| Crystal | Space group | Functional | Result | lab value |
|---|---|---|---|---|
| trigonal CsPbGaF6 | No. 149 | r2SCAN meta-GGA | energy above hull 53 meV/atom; cohesive energy 4.11 eV/atom; density 4.58 g/cm³; formation energy with spin-orbit coupling -2.780 eV/atom | - |
| BaAg2Pa2S7 | I4/mmm | r²SCAN+rVV10 | energy above hull 14 meV/atom; cohesive energy 5.15 eV/atom; density 6.01 g/cm³; formation energy with spin-orbit coupling -1.506 eV/atom | - |
| La2AgP2O | C2/m | r2SCAN meta-GGA | energy above hull 6 meV/atom; cohesive energy 5.27 eV/atom; density 6.05 g/cm³ | - |
| cubic LaMn3Ga4O12 | No. 204 | r²SCAN+U | energy above hull 16 meV/atom; density 6.31 g/cm³ | - |
| monoclinic C6H8CdN10O4 | No. 15 | r²SCAN+rVV10 | energy above hull 219 meV/atom; cohesive energy 4.62 eV/atom; density 2.23 g/cm³ | - |
| triclinic Ag3(AsF6)F6 | No. 2 | r2SCAN meta-GGA | energy above hull 0.0 meV/atom; cohesive energy 3.03 eV/atom; density 4.61 g/cm³ | - |
| tetragonal LiAlI4 | No. 82 | r²SCAN+rVV10 | energy above hull 6 meV/atom; cohesive energy 2.84 eV/atom; density 3.91 g/cm³; formation energy with spin-orbit coupling -0.958 eV/atom | - |
| Mg2GeSiN4 | Pmn21 | r2SCAN meta-GGA | energy above hull 55 meV/atom; cohesive energy 4.89 eV/atom; density 3.83 g/cm³ | - |
| orthorhombic BaAu2SnSe4 | No. 20 | r²SCAN+rVV10 | energy above hull 0.0 meV/atom; cohesive energy 3.84 eV/atom; density 7.12 g/cm³; formation energy with spin-orbit coupling -0.814 eV/atom | - |
| C6H14Mn2N2O10P2 | P21/c | r²SCAN+rVV10 | energy above hull 157 meV/atom; cohesive energy 4.61 eV/atom; density 2.28 g/cm³ | - |
| K2Cd3Br8 | C2/m | r²SCAN+rVV10 | energy above hull 34 meV/atom; cohesive energy 2.68 eV/atom; density 4.09 g/cm³ | - |
| monoclinic Ca2ZnAsP | No. 11 | r2SCAN meta-GGA | energy above hull 56 meV/atom; cohesive energy 3.48 eV/atom; density 3.62 g/cm³ | - |
| triclinic Ca2Co2B2P4O16(OH)2·4H2O | No. 2 | r²SCAN+U | energy above hull 0.0 meV/atom; density 2.86 g/cm³ | - |
| rhombohedral HgBHS | No. 160 | r²SCAN+rVV10 | energy above hull 74 meV/atom; cohesive energy 3.35 eV/atom; density 6.41 g/cm³; formation energy with spin-orbit coupling -0.232 eV/atom | - |
| PaVO4 | Cmmm | r2SCAN meta-GGA | energy above hull 130 meV/atom; cohesive energy 6.98 eV/atom; density 7.46 g/cm³; formation energy with spin-orbit coupling -3.259 eV/atom | - |
| monoclinic MgZn2TeO6 | No. 15 | r2SCAN meta-GGA | energy above hull 0.0 meV/atom; cohesive energy 4.17 eV/atom; density 5.52 g/cm³; formation energy with spin-orbit coupling -1.763 eV/atom | - |
| orthorhombic Mg6Sn2Si | No. 71 | r2SCAN meta-GGA | energy above hull 11 meV/atom; cohesive energy 2.61 eV/atom; density 3.14 g/cm³; formation energy with spin-orbit coupling -0.232 eV/atom | - |
| monoclinic Cs2US2F2 | No. 12 | r²SCAN+rVV10 | energy above hull 0.0 meV/atom; cohesive energy 4.81 eV/atom; density 5.17 g/cm³; formation energy with spin-orbit coupling -2.604 eV/atom | - |
| monoclinic SrIrO4 | No. 15 | r2SCAN meta-GGA | energy above hull 22 meV/atom; cohesive energy 5.00 eV/atom; density 6.32 g/cm³; formation energy with spin-orbit coupling -1.629 eV/atom | - |
| Rb2PbCl2F4 | I4/mmm | r²SCAN+rVV10 | energy above hull 34 meV/atom; cohesive energy 3.51 eV/atom; density 3.68 g/cm³; formation energy with spin-orbit coupling -2.267 eV/atom | - |
| rhombohedral Sr2HgIrO6 | No. 148 | r2SCAN meta-GGA | energy above hull 46 meV/atom; cohesive energy 4.51 eV/atom; density 7.87 g/cm³; formation energy with spin-orbit coupling -1.696 eV/atom | - |
| triclinic RbSbH2Br8 | No. 2 | r²SCAN+rVV10 | energy above hull 35 meV/atom; cohesive energy 2.34 eV/atom; density 3.72 g/cm³; formation energy with spin-orbit coupling -0.654 eV/atom | - |
| Bi3TaO7 | P-1 | r2SCAN meta-GGA | energy above hull 0.0 meV/atom; cohesive energy 5.07 eV/atom; density 9.30 g/cm³; formation energy with spin-orbit coupling -1.788 eV/atom | Bi3TaO7 (phase not stated): density = 9.327 g/cm³ (from XRD lattice parameters) |
| monoclinic FrKMnCl4 | No. 11 | r²SCAN+U+rVV10 | energy above hull 52 meV/atom; density 3.51 g/cm³; formation energy with spin-orbit coupling -1.983 eV/atom | - |